Calculated properties

A15 Mo3Sn; PBEsol+DMFT; coefficient of the T-linear term in the electronic heat capacity 6.380 mJ/(mol K²)
melt-quenched amorphous Si18.3Zr8.3Ti6.7O66.7; r2SCAN+rVV10 (remark: a learned potential made the glass); phonon entropy S_ph (T = 300 K) 1.92 k_B per atom; ZPVE 89.7 meV per atom
Rh2Cu3 (space group I4/mmm), at 8 GPa; PBEsol+DMFT; coefficient of the T-linear term in the electronic heat capacity 26.975 mJ/(mol K²)
lithium orthoplumbate (Li4PbO4) (space group Cmcm, #63); r2SCAN meta-GGA; C_v(50 K) 19.8 J/(mol K); C_v(100 K) 52.2 J/(mol K); C_v(200 K) 124.2 J/(mol K); C_v(298 K) 166.5 J/(mol K); C_v(600 K) 207.0 J/(mol K); C_v(1000 K) 217.8 J/(mol K)
Zr3Ti3GaBi2 (space group P-62m); PBEsol+DMFT; coefficient of the T-linear term in the electronic heat capacity 5.373 mJ/(mol K²)
Sr2InGeSe5 (space group Cmc2_1, #36); r2SCAN+rVV10; energy above the convex hull 46 meV per atom; cohesive energy of the solid 3.99 eV/atom; D(E_F) 0.07 per eV per atom; bare Sommerfeld coefficient 1.53 mJ/(mol K²); mass density 5.29 g cm⁻³
Sr2PdPt4Ga3 intermetallic (space group P-4m2, #115); r2SCAN meta-GGA; energy above the convex hull 70 meV per atom; cohesive energy of the solid 4.74 eV/atom; D(E_F) 0.41 per eV per atom; bare Sommerfeld coefficient 9.6 mJ/(mol K²); mass density 10.82 g cm⁻³; spin-orbit-corrected formation energy per atom -0.822 eV/atom
strontium copper sulfide (SrCuS2) (space group Cmcm, #63); r2SCAN meta-GGA; energy above the convex hull 66 meV per atom; cohesive energy of the solid 4.21 eV/atom; D(E_F) 0.14 per eV per atom; bare Sommerfeld coefficient 1.32 mJ/(mol K²); mass density 3.88 g cm⁻³
SrNi2Si2N (space group I4/mmm, #139); PBEsol+DMFT; coefficient of the T-linear term in the electronic heat capacity 5.922 mJ/(mol K²)
hafnium zirconium nitride (Hf3ZrN2) (space group C2/m, #12); r2SCAN meta-GGA; energy above the convex hull 9 meV per atom; cohesive energy of the solid 7.08 eV/atom; D(E_F) 0.73 per eV per atom; bare Sommerfeld coefficient 10.38 mJ/(mol K²); mass density 11.52 g cm⁻³; spin-orbit-corrected formation energy per atom -1.358 eV/atom
Ba8PdAgAu2 intermetallic (space group P2/m, #10); r2SCAN meta-GGA; energy above the convex hull 14 meV per atom; cohesive energy of the solid 2.94 eV/atom; D(E_F) 0.79 per eV per atom; bare Sommerfeld coefficient 22.2 mJ/(mol K²); mass density 4.84 g cm⁻³; spin-orbit-corrected formation energy per atom -0.427 eV/atom
Zr2Ni2Ag intermetallic (space group P4/mbm, #127); r2SCAN meta-GGA; energy above the convex hull 7 meV per atom; cohesive energy of the solid 5.07 eV/atom; D(E_F) 0.69 per eV per atom; bare Sommerfeld coefficient 8.15 mJ/(mol K²); mass density 8.22 g cm⁻³
Fe2Cu4Al5In3 intermetallic (space group C2, #5); PBEsol+DMFT; coefficient of the T-linear term in the electronic heat capacity 57.01 mJ/(mol K²)
CuSbSe (space group Pnma, #62); r2SCAN, harmonic, at constant volume; harmonic heat capacity C_V at 298 K (r2SCAN) 72.0 J/(mol K)
barium lanthanum copper sulfide (Ba2LaCu5S6) (space group C2/m, #12); r2SCAN meta-GGA; C_v(50 K) 123 J/(mol K); C_v(100 K) 231 J/(mol K); C_v(200 K) 307 J/(mol K); C_v(298 K) 329 J/(mol K); C_v(600 K) 344 J/(mol K); C_v(1000 K) 347 J/(mol K)
SrScIn2 (space group Pmma); r2SCAN meta-GGA; energy above the convex hull 45 meV per atom; cohesive energy of the solid 3.17 eV/atom; D(E_F) 0.56 per eV per atom; bare Sommerfeld coefficient 5.24 mJ/(mol K²); mass density 5.54 g cm⁻³
cesium potassium plutonium chloride (Cs4KPu3Cl12) (space group Im-3m, #229); r2SCAN+rVV10; energy above the convex hull 20 meV per atom; cohesive energy of the solid 3.92 eV/atom; D(E_F) 0.50 per eV per atom; bare Sommerfeld coefficient 23.4 mJ/(mol K²); mass density 4.09 g cm⁻³; spin-orbit-corrected formation energy per atom -2.335 eV/atom
platinum tin telluride (Pt6SnTe2) (space group I4mm, #107); r2SCAN meta-GGA; energy above the convex hull 116 meV per atom; cohesive energy of the solid 4.88 eV/atom; D(E_F) 0.32 per eV per atom; bare Sommerfeld coefficient 6.84 mJ/(mol K²); mass density 14.89 g cm⁻³; spin-orbit-corrected formation energy per atom -0.176 eV/atom
gold bismuth antimonide (Au3BiSb) (space group P-1, #2); r2SCAN meta-GGA; energy above the convex hull 99 meV per atom; cohesive energy of the solid 2.94 eV/atom; D(E_F) 0.37 per eV per atom; bare Sommerfeld coefficient 4.40 mJ/(mol K²); mass density 13.53 g cm⁻³; spin-orbit-corrected formation energy per atom 0.108 eV/atom
GeTiSe3 (space group R-3, #148); PBEsol+DMFT; coefficient of the T-linear term in the electronic heat capacity 11.250 mJ/(mol K²)
BiSbTe3 (space group P2_1/m, #11); r2SCAN+rVV10; C_v(50 K) 79.0 J/(mol K); C_v(100 K) 109.5 J/(mol K); C_v(200 K) 120.5 J/(mol K); C_v(298 K) 123.0 J/(mol K); C_v(600 K) 124.0 J/(mol K); C_v(1000 K) 124.5 J/(mol K)
TaNb2WO8 (space group Imm2); PBEsol+DMFT; coefficient of the T-linear term in the electronic heat capacity 17.62 mJ/(mol K²)
Ta2Co7 intermetallic (space group C2/m, #12); PBEsol+DMFT; coefficient of the T-linear term in the electronic heat capacity 64.728 mJ/(mol K²)
SrMgMn(PO4)2 (space group P-1, #2); harmonic phonons (r2SCAN+U, with PBEsol+U's Born charges); vibrational entropy at 298 K (r2SCAN+U) 238 J/(mol K); r2SCAN+U harmonic constant-volume heat capacity at 298 K 221 J/(mol K); lowest vibrational frequency among modes that double the unit cell (r2SCAN with Hubbard U, negative for an unstable mode) 18 cm-1; high-to-low edge ratio of the lowest vibrational band gap in r2SCAN with a Hubbard U correction (1 if no gap exists) 1.04; highest Γ-point phonon frequency without LO-TO splitting (r2SCAN+U) 1148 cm-1; imaginary soft-mode frequency from r2SCAN with a Hubbard U correction (most negative value, 0 if none) 0 cm-1